Computed values

| formula | space group | functional | result |
|---|---|---|---|
| CrCuAl2 | P4/mmm | DFT (r2SCAN) | unscreened Drude plasma energy 3.69 eV; smallest eigenvalue of the unscreened plasma frequency tensor 3.62 eV; energy of the lowest plasmon mode 17.54 eV; total solar absorptance of an opaque surface 46 %; light transmittance τv of a 10 nm layer 24 %; spectral width of the indefinite-permittivity range 0.00 eV |
| Sc6Ge2AsSe3 | C2/m | DFT (r2SCAN) | unscreened Drude plasma energy 3.25 eV; smallest eigenvalue of the unscreened plasma frequency tensor 3.10 eV; energy of the lowest plasmon mode 17.60 eV; total solar absorptance of an opaque surface 59 %; light transmittance τv of a 10 nm layer 37 %; spectral width of the indefinite-permittivity range 0.00 eV |
| Au3InSn3 intermetallic | R-3 | DFT (r2SCAN) | unscreened Drude plasma energy 4.88 eV; energy of the lowest plasmon mode 11.11 eV; −ε1/ε2 at 633 nm 0.93; total solar absorptance of an opaque surface 22 %; light transmittance τv of a 10 nm layer 19 %; spectral width of the indefinite-permittivity range 0.00 eV |
| HfRhAl intermetallic | Pnma | DFT (r2SCAN) | unscreened Drude plasma energy 2.66 eV; smallest eigenvalue of the unscreened plasma frequency tensor 2.42 eV; energy of the lowest plasmon mode 18.82 eV; total solar absorptance of an opaque surface 46 %; light transmittance τv of a 10 nm layer 24 %; spectral width of the indefinite-permittivity range 0.00 eV |
| Y5PdZn4 | P4/mmm | DFT (r2SCAN) | unscreened Drude plasma energy 3.75 eV; smallest eigenvalue of the unscreened plasma frequency tensor 2.98 eV; energy of the lowest plasmon mode 12.28 eV; −ε1/ε2 at 633 nm 0.04; total solar absorptance of an opaque surface 46 %; light transmittance τv of a 10 nm layer 32 % |
| Ag3Sn4 intermetallic | C2/m | DFT (r2SCAN) | unscreened Drude plasma energy 6.99 eV; smallest eigenvalue of the unscreened plasma frequency tensor 6.71 eV; energy of the lowest plasmon mode 12.29 eV; −ε1/ε2 at 633 nm 1.4; total solar absorptance of an opaque surface 20 %; light transmittance τv of a 10 nm layer 23 % |
| La2PtAl6 intermetallic | P-3m1 | DFT (r2SCAN) | unscreened Drude plasma energy 3.68 eV; smallest eigenvalue of the unscreened plasma frequency tensor 3.14 eV; energy of the lowest plasmon mode 14.00 eV; −ε1/ε2 at 633 nm 0.14; total solar absorptance of an opaque surface 39 %; light transmittance τv of a 10 nm layer 21 % |
| LiNi6Si6 | P6/mmm | DFT (r2SCAN) | unscreened Drude plasma energy 4.00 eV; smallest eigenvalue of the unscreened plasma frequency tensor 2.51 eV; energy of the lowest plasmon mode 19.98 eV; −ε1/ε2 at 633 nm 0.10; total solar absorptance of an opaque surface 46 %; light transmittance τv of a 10 nm layer 34 % |
| Ag7Zn5Sn intermetallic | Imm2 | DFT (r2SCAN) | unscreened Drude plasma energy 4.86 eV; smallest eigenvalue of the unscreened plasma frequency tensor 4.62 eV; energy of the lowest plasmon mode 9.43 eV; −ε1/ε2 at 633 nm 0.82; total solar absorptance of an opaque surface 24 %; light transmittance τv of a 10 nm layer 16 % |
| Ti2FeB2 (titanium iron boride) | Cmmm | DFT (r2SCAN) | unscreened Drude plasma energy 4.23 eV; smallest eigenvalue of the unscreened plasma frequency tensor 2.66 eV; energy of the lowest plasmon mode 21.02 eV; total solar absorptance of an opaque surface 45 %; light transmittance τv of a 10 nm layer 23 %; spectral width of the indefinite-permittivity range 0.00 eV |
| Sr2Pd3Ag intermetallic | P63/mmc | DFT (r2SCAN) | unscreened Drude plasma energy 3.09 eV; smallest eigenvalue of the unscreened plasma frequency tensor 3.01 eV; energy of the lowest plasmon mode 7.45 eV; −ε1/ε2 at 633 nm 0.07; total solar absorptance of an opaque surface 46 %; light transmittance τv of a 10 nm layer 29 % |
| CaPdAg4 | F-43m | DFT (r2SCAN) | unscreened Drude plasma energy 5.35 eV; energy of the lowest plasmon mode 6.56 eV; interband absorption edge 0.43 eV; −ε1/ε2 at 633 nm 0.95; total solar absorptance of an opaque surface 30 %; light transmittance τv of a 10 nm layer 41 % |
| La2Cu3Ga intermetallic | Fmmm | DFT (r2SCAN) | unscreened Drude plasma energy 3.25 eV; smallest eigenvalue of the unscreened plasma frequency tensor 2.46 eV; energy of the lowest plasmon mode 12.20 eV; −ε1/ε2 at 633 nm 1.2; total solar absorptance of an opaque surface 34 %; light transmittance τv of a 10 nm layer 43 % |
| ZrZnGaAl | Pmmm | DFT (r2SCAN) | unscreened Drude plasma energy 5.73 eV; smallest eigenvalue of the unscreened plasma frequency tensor 5.62 eV; energy of the lowest plasmon mode 15.69 eV; total solar absorptance of an opaque surface 46 %; light transmittance τv of a 10 nm layer 19 %; spectral width of the indefinite-permittivity range 0.00 eV |
| Ca2NiAuN | P4/mmm | DFT (r2SCAN) | unscreened Drude plasma energy 3.60 eV; smallest eigenvalue of the unscreened plasma frequency tensor 2.71 eV; energy of the lowest plasmon mode 8.35 eV; total solar absorptance of an opaque surface 48 %; light transmittance τv of a 10 nm layer 35 %; spectral width of the indefinite-permittivity range 0.00 eV |
| AuSiTe | C2/m | r²SCAN+rVV10 | unscreened Drude plasma energy 5.33 eV; smallest eigenvalue of the unscreened plasma frequency tensor 1.96 eV; energy of the lowest plasmon mode 16.73 eV; total solar absorptance of an opaque surface 49 %; spectral width of the indefinite-permittivity range 1.02 eV |
| LaScMgGe2 (lanthanum scandium magnesium germanide) | I-4m2 | DFT (r2SCAN) | unscreened Drude plasma energy 2.71 eV; smallest eigenvalue of the unscreened plasma frequency tensor 2.26 eV; energy of the lowest plasmon mode 13.94 eV; total solar absorptance of an opaque surface 50 %; light transmittance τv of a 10 nm layer 29 %; spectral width of the indefinite-permittivity range 0.04 eV |
| Cu2GeSe4 | I-42m | DFT (r2SCAN) | unscreened Drude plasma energy 3.24 eV; energy of the lowest plasmon mode 1.77 eV; width of the transparent region above the plasmon frequency 0.00 eV; total solar absorptance of an opaque surface 56 %; light transmittance τv of a 10 nm layer 73 %; spectral width of the indefinite-permittivity range 0.00 eV |
| LiZr5P6 | C2/m | DFT (r2SCAN) | unscreened Drude plasma energy 4.38 eV; smallest eigenvalue of the unscreened plasma frequency tensor 4.05 eV; energy of the lowest plasmon mode 18.47 eV; total solar absorptance of an opaque surface 52 %; light transmittance τv of a 10 nm layer 38 %; spectral width of the indefinite-permittivity range 0.00 eV |
| Sr3Ni2 | Cmmm | DFT (r2SCAN) | unscreened Drude plasma energy 2.61 eV; smallest eigenvalue of the unscreened plasma frequency tensor 2.20 eV; energy of the lowest plasmon mode 6.11 eV; −ε1/ε2 at 633 nm 0.10; total solar absorptance of an opaque surface 46 %; light transmittance τv of a 10 nm layer 36 % |
| TiNi2P2 (titanium nickel phosphide) | P-3m1 | DFT (r2SCAN) | unscreened Drude plasma energy 4.05 eV; smallest eigenvalue of the unscreened plasma frequency tensor 3.87 eV; energy of the lowest plasmon mode 8.87 eV; total solar absorptance of an opaque surface 44 %; light transmittance τv of a 10 nm layer 24 %; spectral width of the indefinite-permittivity range 0.00 eV |
| Zr3PtS (zirconium platinum sulfide) | Cmcm | DFT (r2SCAN) | unscreened Drude plasma energy 3.37 eV; smallest eigenvalue of the unscreened plasma frequency tensor 2.92 eV; energy of the lowest plasmon mode 17.42 eV; −ε1/ε2 at 633 nm 0.12; total solar absorptance of an opaque surface 42 %; light transmittance τv of a 10 nm layer 24 % |
| LiMg2Ag intermetallic | Fm-3m | DFT (r2SCAN) | unscreened Drude plasma energy 7.68 eV; energy of the lowest plasmon mode 2.21 eV; width of the transparent region above the plasmon frequency 0.00 eV; −ε1/ε2 at 633 nm 4.1; total solar absorptance of an opaque surface 21 %; light transmittance τv of a 10 nm layer 63 % |
| Ba4Cu3Au intermetallic | Pmm2 | DFT (r2SCAN) | unscreened Drude plasma energy 3.13 eV; smallest eigenvalue of the unscreened plasma frequency tensor 2.51 eV; energy of the lowest plasmon mode 6.81 eV; −ε1/ε2 at 633 nm 0.54; total solar absorptance of an opaque surface 43 %; light transmittance τv of a 10 nm layer 45 % |